Calculated properties

Calculations on AlGeS3 (space group P-31m, no. 162) with PET-MAD-S 1.6+D3(BJ) (machine-learned potential) yield a cell volume V (Z = 2) of 198.8 Å³.
Calculations on Ta3Sc6C8Br (space group P-3m1, no. 164) with DFT-r2SCAN yield a cell volume V (Z = 1) of 232.9 Å³.
With DFT-PBE, we obtain for zinc-blende GaN (space group F-43m) a cell volume V of 94.24 Å³ and a number of atoms in the cell of 8.
With DFT-PBEsol, we obtain for GaNi2Ca (space group P63/mmc, no. 194) a cell volume V of 139.1 Å³ and a number of formula units Z of 2.
With PET-OMat-S (machine-learned potential), we obtain for Zn10Au3NiMg2 (space group Cm, no. 8) a cell volume V (32 atoms) of 516.0 Å³ and a volume per atom of 16.12 Å³.
Calculations on Al4Ga3InSb8 (space group R3m, no. 160) with MACE-MPA-0+D3(BJ) (machine-learned potential) yield a cell volume V (hexagonal axes) of 1415 Å³ and a number of formula units Z of 3.
Calculations on OsSc2Li (space group Fm-3m, no. 225) with r2SCAN+rVV10 yield a cell volume V (Z = 4) of 273.6 Å³.
Calculations on Hf2RuN3 (space group Immm) with DFT-HSE06 yield a cell volume V (12 atoms) of 132.6 Å³.
Calculations on C15H13BrO4 (space group P-1, no. 2) with r2SCAN+rVV10 yield a cell volume V (66 atoms) of 632.9 Å³ and a volume per atom of 9.590 Å³.
With DFT-HSE06, we obtain for VSe4 (space group P4/mcc, no. 124) a cell volume V of 205.6 Å³ and a number of atoms in the cell of 10.
With DFT-r2SCAN, we obtain for AgMn3Ti8 (space group P4/mmm, no. 123) a cell volume V (12 atoms) of 181.7 Å³.
With DFT-PBEsol, we obtain for BiSrCs (space group P4/nmm, no. 129) a cell volume V of 290.4 Å³ and a number of atoms in the cell of 6.
With DFT-r2SCAN, we obtain for CrLiGeS4 (space group Imma, no. 74) a cell volume V (28 atoms) of 499.0 Å³.
Calculations on ordered Si0.5Ge0.5 (space group Pmm2, no. 25) with DFT-PBE yield a cell volume V (8 atoms) of 176.7 Å³ and a volume per atom of 22.09 Å³.
Calculations on AlMo2W (space group P42/mmc, no. 131) with DFT-PBEsol yield a cell volume V of 119.9 Å³, a number of atoms in the cell of 8 and a volume per atom of 14.99 Å³.
Calculations on C14 Al2Zr (space group P63/mmc, no. 194) with vdW-DF-cx yield a cell volume V (12 atoms) of 209.5 Å³ and a volume per atom of 17.46 Å³.
Calculations on CaBi2 (space group Cmcm) with r2SCAN+rVV10 yield a cell volume V (Z = 4) of 366.6 Å³ and a volume per atom of 30.55 Å³.
With SevenNet-0 (machine-learned potential), we obtain for BaCaHf2O6 (space group P4/mmm) a cell volume V of 143.3 Å³ and a number of atoms in the cell of 10.
Calculations on Nb2FeAlBa4O12 (space group Amm2, no. 38) with PET-OMat-S (machine-learned potential) (remark: doubtful) yield a cell volume V of 546.5 Å³ and a number of atoms in the cell of 40.
With DFT (LDA), we obtain for β-H2NiO2 a cell volume V of 34.06 Å³, a number of atoms in the cell of 5 and a volume per atom of 6.811 Å³.
Calculations on MoTi (space group Pmmn, no. 59) with DFT-HSE06 yield a cell volume V (Z = 4) of 127.5 Å³ and a volume per atom of 15.94 Å³.
With DFT-r2SCAN, we obtain for Sc5ZrC3 (space group Cm, no. 8) a cell volume V (18 atoms) of 316.3 Å³ and a volume per atom of 17.57 Å³.
With DFT-r2SCAN, we obtain for Ni2GeSi (space group Pmc21, no. 26) a cell volume V of 100.9 Å³ and a number of formula units Z of 2.
Calculations on Li2Mg5Ti3O5N3F2 (space group P4mm) with r2SCAN+rVV10 yield a cell volume V of 182.4 Å³, a number of atoms in the cell of 20 and a volume per atom of 9.120 Å³.